TiRuSi (Ima2) | r²SCAN | mean Bader basin volume (Ti): 9.6 Å³ | mean Bader basin volume (Ru): 18.0 Å³ | mean Bader basin volume (Si): 14.7 Å³
AuSnSe4 (gold tin selenide) (No. 12) | r²SCAN+rVV10 | mean Bader basin volume (Au): 20.1 Å³ | mean Bader basin volume (Sn): 17.2 Å³ | mean Bader basin volume (Se): 25.0 Å³
MnK2Po2 (No. 72) | r²SCAN+rVV10 | mean Bader basin volume (K): 24.1 Å³ | mean Bader basin volume (Mn): 17.1 Å³ | mean Bader basin volume (Po): 62.1 Å³
Fe5O(PO4)3 (P21/m) | r²SCAN+U | mean Bader basin volume (Fe): 10.4 Å³ | mean Bader basin volume (P): 2.8 Å³ | mean Bader basin volume (O): 14.6 Å³
Pd5Ge3 (palladium germanide) (No. 15) | r²SCAN | mean Bader basin volume (Pd): 16.3 Å³ | mean Bader basin volume (Ge): 14.0 Å³
Pr2Br5 (praseodymium bromide) (No. 11) | r²SCAN+rVV10 | mean Bader basin volume (Pr): 21.9 Å³ | mean Bader basin volume (Br): 34.4 Å³
ZnAsF5 (No. 15) | r²SCAN | mean Bader basin volume (Zn): 9.0 Å³ | mean Bader basin volume (As): 14.9 Å³ | mean Bader basin volume (F): 13.8 Å³
Cu3SiSeS3 (Cm) | r²SCAN | mean Bader basin volume (Cu): 13.5 Å³ | mean Bader basin volume (Si): 6.9 Å³ | mean Bader basin volume (Se): 26.8 Å³ | mean Bader basin volume (S): 23.6 Å³